DFT results

Task: estimate the DFT-PBE result for orthorhombic TmTb$_{2}$CrNi$_{2}$ intermetallic (Pnma).
Answer: conventional cell volume 507.1 Å³ and number of formula units Z 4

Task: estimate the HSE06+D3 result for monoclinic As2 O1 S2 (C2/m).
Answer: conventional cell volume 383.5 Å³ and number of formula units Z 4

Q: What does DFT-PBEsol give for tetragonal Ge1 Ni2 Ru2 Si1 (P4mm)?
A: The volume of the unit cell is 74.53 Å³, the number of formula units Z is 1 and the volume per atom is 12.42 Å³.

Q: What does DFT-PBE give for LiTaO3 (Pnma)?
A: The unit cell volume (20 atoms) is 214.7 Å³.

Q: What does DFT (r2SCAN) give for hexagonal Zr$_{7}$Rh$_{3}$ intermetallic (P6$_{3}$mc)?
A: The conventional cell volume is 417.2 Å³ and the number of atoms in the cell is 20.

Task: estimate the r2SCAN+rVV10 result for orthorhombic As1 B4 P3 (Pmn2$_{1}$).
Answer: cell volume V 193.4 Å³, number of formula units Z 2 and volume per atom 12.09 Å³

Task: estimate the HISS result for Li2CdSn (F-43m).
Answer: unit cell volume 308.1 Å³ and number of formula units Z 4

Task: estimate the DFT-PBE result for Nb2RuCu (I4/mmm).
Answer: volume of the unit cell 124.1 Å³ and number of formula units Z 2

Task: estimate the DFT (r2SCAN) result for monoclinic Cd3 Pb1 S1 Se2 Te1 (Cm).
Answer: cell volume V (Z = 2) 490.3 Å³

Q: What does DFT-PBEsol give for Ag2Cu2TeO6 (C2/m) (remark: not the ground state)?
A: The cell volume (Z = 2) is 302.8 Å³.

Q: What does r2SCAN+D3(BJ) give for orthorhombic BaIr$_{2}$Ga$_{5}$ intermetallic (Immm)?
A: The volume of the conventional unit cell (16 atoms) is 317.7 Å³ and the volume per atom is 19.86 Å³.

Q: What does rSCAN give for Ir2AuZn3 (P4/mmm)?
A: The unit cell volume is 85.02 Å³ and the number of formula units Z is 1.